Calculated properties

HSE06 gives tetragonal Cu3GaS4 (copper gallium sulfide) (I-42m, tetragonal) a cell volume V (16 atoms) of 293.6 Å³.